DFT results

formula	symmetry	method	result	experiment
KLiLu2Te4	R-3m, no. 166	r2SCAN+rVV10	density 6.17 g/cm³; cohesive energy 4.23 eV/atom	-
ScNbS2Br5	C2/m	r2SCAN+D4	density 4.02 g/cm³; energy above competing phases 3 meV/atom	-
lithium bismuthide (Li3Bi)	P6_3/mmc, no. 194	GGA-PBE	density 4.50 g/cm³; energy above competing phases 7 meV/atom; cohesive energy 2.38 eV/atom	Li3Bi (cubic, Fm-3m): density = 5.03 g/cm³ (X-ray)
Ag2CuF4	C2/m, no. 12	r²SCAN	density 6.55 g/cm³; cohesive energy 3.31 eV/atom	-
K2TlInS4	I-42m, no. 121	r²SCAN	density 4.19 g/cm³; energy above competing phases 16 meV/atom; cohesive energy 3.21 eV/atom	-
scandium oxychloride (ScOCl)	R-3m, no. 166	r²SCAN	density 3.16 g/cm³	-
Nb3Sb2Te5	I-43m, no. 217	r²SCAN	density 7.96 g/cm³; cohesive energy 4.04 eV/atom	-
Li3RhO3	Cm	r²SCAN	density 4.62 g/cm³; energy above competing phases 23 meV/atom; cohesive energy 4.31 eV/atom	-